Simulation summary

Q: What does PET-OMAD-S (machine-learned potential) give for tetragonal cadmium oxide (CdO) [I4/m]?
A: The lowest Γ-point phonon frequency excluding acoustic modes (imaginary reported as negative) is 34.67 cm^-1.

Q: What does DFT (PBEsol) give for orthorhombic calcium peroxide (CaO2) [Immm] (under biaxial strain of -0.75% in the (100) plane)?
A: The lowest Γ-point phonon frequency excluding acoustic modes (imaginary reported as negative) is 220.8 cm^-1, the average lattice thermal conductivity at 300 K is 12.64 W/(m K) and the isotropic average of the lattice thermal conductivity tensor at 300 K in the absence of isotopic disorder is 12.75 W/(m K).

Task: estimate the r2SCAN meta-GGA result for monoclinic TiHfTaGe6 [P2].
Answer: lowest Γ-point phonon frequency excluding acoustic modes (imaginary reported as negative) 83.61 cm^-1

Q: What does PET-OMat-S+D3(BJ) (machine-learned potential) give for cubic Ba2ZrPdO6 [Fm-3m]?
A: The lowest Γ-point phonon frequency excluding acoustic modes (imaginary reported as negative) is 111.7 cm^-1, the average lattice thermal conductivity at 300 K is 7.221 W/(m K) and the isotropic average of the lattice thermal conductivity tensor at 300 K in the absence of isotopic disorder is 7.297 W/(m K).

Task: estimate the DFT (PBEsol) result for trigonal BaRuFeSe6 [P312].
Answer: lowest Γ-point phonon frequency excluding acoustic modes (imaginary reported as negative) -36.69 cm^-1

Q: What does DFT (PBEsol) give for orthorhombic Ba4Li3AgAs4 [Imm2]?
A: The lowest Γ-point phonon frequency excluding acoustic modes (imaginary reported as negative) is 64.00 cm^-1.

Task: estimate the DFT (PBEsol) result for tetragonal FeCu2Al4 [I4/mmm].
Answer: lowest Γ-point phonon frequency excluding acoustic modes (imaginary reported as negative) 118.2 cm^-1

Task: estimate the WC result for trigonal Bi2STeH2 [P-3m1].
Answer: lowest Γ-point phonon frequency excluding acoustic modes (imaginary reported as negative) -209.8 cm^-1